First-principles data

FeNiZn4Ag2 (P4/mmm) / PET-OMat-S (machine-learned potential) / formation energy: 0.00 eV/atom
CsKOsO4 (I-4) / SCAN+rVV10 (remark: doubtful: it includes the strain energy of another functional's geometry) / formation energy: -1.47 eV/atom
InGaSe3 (Cc) / DFT-PBEsol / formation energy: -0.52 eV/atom
Ti2MoAl3 (Cmmm) / mBEEF / formation energy: -0.38 eV/atom
LiAgTa2S6 (R3) / DFT (LDA) / formation energy: -0.88 eV/atom
CsInCl3 (Fm-3m) / DFT-r2SCAN / formation energy: -1.73 eV/atom
BaMg2AgAu (I4mm) / DFT-HSE06 / formation energy: -0.40 eV/atom
TiMo3W2PtAl (Pm) / DFT-r2SCAN / formation energy: -0.20 eV/atom
Mg2NbRh4In (P4/mmm) / DFT-r2SCAN / formation energy: -0.63 eV/atom
Rb2LiAsF6 (Fm-3m) / DFT (LDA) (remark: doubtful: it includes the strain energy of another functional's geometry) / formation energy: -2.74 eV/atom
FeCo2Pt (P4/mmm) / DFT-PBEsol / formation energy: -0.08 eV/atom
NbRuTe2 (P21/c) / r²SCAN+rVV10 / formation energy: -0.36 eV/atom
KCuPdO2 (Imma) / DFT-r2SCAN / formation energy: -0.89 eV/atom
Sn2Te3 (Pnma) / r²SCAN+rVV10 / formation energy: -0.19 eV/atom
TaCu6Al5 (Cmmm) / DFT-r2SCAN / formation energy: -0.14 eV/atom
TlTiVF6 (C2/c) / r²SCAN+U / formation energy: -3.05 eV/atom
tungsten diarsenide (WAs2) (C2/m) / DFT-PBEsol / formation energy: -0.12 eV/atom
Na4Y3InSe8 (R-3m) / r²SCAN+rVV10 / formation energy: -1.73 eV/atom
LaRuIn2 (Cmcm) / DFT-r2SCAN / formation energy: -0.52 eV/atom
Ba2Cu4Zn5 (C2/m) / DFT-r2SCAN / formation energy: -0.09 eV/atom
Cr5Fe3 (Cmmm) / DFT-r2SCAN / formation energy: 0.17 eV/atom
DyTaN2 (Pnma) / DFT-r2SCAN / formation energy: -1.67 eV/atom
C18H11ClN2S (P-1) / r²SCAN+rVV10 / formation energy: 0.06 eV/atom
Hf4MnPd15 (P4/mmm) / DFT-r2SCAN / formation energy: -0.80 eV/atom
MgIn4Bi2 (Cmmm) / r²SCAN+rVV10 / formation energy: 0.00 eV/atom
Hf2ZrGeO8 (I-42m) / PBE0 / formation energy: -3.15 eV/atom
Y2RhSn4 (Amm2) / DFT-r2SCAN / formation energy: -0.65 eV/atom
Ca2MgS3 (Immm) / DFT (LDA) (remark: doubtful: it includes the strain energy of another functional's geometry) / formation energy: -2.06 eV/atom
ordered Cd0.25Hg0.75S0.25Te0.75 (R3m) / MS0 / formation energy: -0.27 eV/atom
CdI2-type vanadium dichloride (P-3m1) / LAK / formation energy: -1.89 eV/atom; vs measured: formation enthalpy -110 kcal/mol (CdI2 type, 298 K)
SrMnSi2O6 (I4/m) / r²SCAN+U / formation energy: -2.95 eV/atom
CaV4O6 (P21/m) / r²SCAN+U / formation energy: -2.54 eV/atom